We ran MACE-MPA-0 (machine-learned potential) on tetragonal Ag1 Al2 Cu1 S4 (space group I4̄) and found that its unit-cell volume (Z = 2) is 323.8 Å³ and its volume per atom is 20.24 Å³. When tetragonal Ag2 F8 Mg1 (space group I422) is calculated with PET-MAD-S 1.6 (machine-learned potential), the unit-cell volume is 283.4 Å³ and the number of formula units Z is 2.